* AsCa<sub>2</sub>PRb<sub>2</sub> [P4mm]: r2SCAN+rVV10 electron effective mass in the ab plane 0.26 m0, electron effective mass m<sub>e</sub>* along the c direction 0.38 m0
* MnO<sub>6</sub>SbZn<sub>2</sub> [P1]: r2SCAN+U electron effective mass m<sub>e</sub>* at 3° from c 1.8 m0, electron effective mass at 11° from the a axis 6.0 m0, effective electron mass at 12° to the b* axis 11 m0
* Ag<sub>2</sub>AuFrS<sub>2</sub> [C2/m]: r2SCAN+rVV10 m<sub>e</sub>* (6° from [101]) 0.34 m0, electron effective mass m<sub>e</sub>* along the b direction 0.52 m0, m<sub>e</sub>* (29° from [10−1]) 0.62 m0
* Na3Co(NO2)6 [R-3]: r2SCAN+U electron effective mass in the ab plane 5.9 m0, electron effective mass m<sub>e</sub>* along the c direction 2.8 m0
* ClGaO<sub>2</sub>Sr [C2/m]: DFT (r2SCAN) conduction-band effective mass at 2° from the normal to the (001) plane 0.52 m0, conduction-band effective mass normal to that direction 0.39 m0
* Br<sub>6</sub>Cs<sub>2</sub>SbTl [P2<sub>1</sub>/c]: r2SCAN+rVV10 electron effective mass at 11° from the a axis 0.44 m0, conduction-band effective mass at 11° from the normal to the (001) plane 0.48 m0, electron effective mass m<sub>e</sub>* along the b direction 0.54 m0
* Tl2HgThBr6 [R3]: r2SCAN+rVV10 electron effective mass in the ab plane 6.3 m0, electron effective mass m<sub>e</sub>* along the c direction 11 m0
* C6H12CaN4O9S2 [P-1]: r2SCAN+rVV10 electron effective mass along [100] 2.5 m0, electron effective mass m<sub>e</sub>* along the c direction 15 m0
* AuFrPo [Pmma]: r2SCAN+rVV10 electron effective mass along [100] 0.14 m0, electron effective mass m<sub>e</sub>* along the b direction 0.45 m0, electron effective mass m<sub>e</sub>* along the c direction 0.61 m0
* C<sub>12</sub>H<sub>6</sub>F<sub>2</sub>N<sub>2</sub>O<sub>4</sub>Zn [Fdd2]: r2SCAN+rVV10 electron effective mass m<sub>e</sub>* along the c direction 5.5 m0, electron effective mass along [100] 17 m0, electron effective mass m<sub>e</sub>* along the b direction 18 m0